Crystal & Space group & Theory & Result \\
\hline
ZrRuCoP2 & I-4m2 & PBEsol & cell volume V (Z = 2) 133.9 Å³ \\
ordered PdGe0.5Si0.5 & Pmn21 & PBEsol & cell volume V (8 atoms) 121.6 Å³ \\
ordered Sr0.75Ca0.25Bi3 & Im-3m & r2SCAN+rVV10 & cell volume V (32 atoms) 1001 Å³ \\
CaBr2 & R-3m & PBEsol+D3(BJ) & cell volume V (hexagonal axes, 9 atoms) 268.6 Å³ \\
ThCu2Si2 & I4/mmm & r2SCAN & cell volume V (10 atoms) 165.3 Å³ \\
LaZn3O4 & Pm-3n & HSE06 & cell volume V (Z = 2) 202.4 Å³ \\
RbPbI2Br & Pmmm & revTPSS & cell volume V (Z = 1) 226.5 Å³; volume per atom 45.30 Å³ \\
Al3B4P5As2 & Imm2 & PBEsol & cell volume V 437.2 Å³; number of atoms in the cell 28; volume per atom 15.61 Å³ \\
CuC4N2H4Cl2 & C2/m & r2SCAN+rVV10 & cell volume V (26 atoms) 290.9 Å³ \\
MoRh & P21/m & r2SCAN+SOC & cell volume V (4 atoms) 57.92 Å³ \\
Cd2HgSSe2 & P3m1 & LDA & cell volume V (6 atoms) 158.8 Å³; volume per atom 26.47 Å³ \\
Cu12TaO4(PO4)3 & P3m1 & r2SCANh & cell volume V 377.6 Å³; number of atoms in the cell 32 \\
L10 TiRh & - & vdW-DF-cx & cell volume V 28.98 Å³; number of formula units Z 1 \\
K3BAs2 & R-3c & r2SCAN+rVV10 & cell volume V (hexagonal axes) 1163 Å³; number of formula units Z 6; volume per atom 32.30 Å³ \\
V2PtNiSi4 & Pm & LDA & cell volume V 108.7 Å³; number of atoms in the cell 8; volume per atom 13.59 Å³ \\
Li2SiH6 & P-31m & HSE06 & cell volume V 69.39 Å³; number of atoms in the cell 9 \\
Ca6Al2O & Fm-3m & HSE06 & cell volume V (Z = 4) 971.6 Å³ \\
Sc6InN7 & Immm & PBE & cell volume V 329.1 Å³; number of formula units Z 2 \\
KAg2BS3 & P2/c & r2SCAN & cell volume V (14 atoms) 299.3 Å³ \\
NaSrTiReO6 & P4mm & r2SCAN & cell volume V (10 atoms) 117.2 Å³ \\
ZnGaN2 & P-4m2 & BEEF-vdW & cell volume V 48.82 Å³; number of atoms in the cell 4; volume per atom 12.20 Å³ \\
KAuBr4 & P21/c & r2SCAN & cell volume V 395.6 Å³; number of atoms in the cell 12 \\
Y4PtS2 & Cmcm & r2SCAN+rVV10 & cell volume V 659.7 Å³; number of atoms in the cell 28; volume per atom 23.56 Å³ \\
Be5Hf & P6/mmm & r2SCAN & cell volume V (Z = 1) 60.73 Å³; volume per atom 10.12 Å³ \\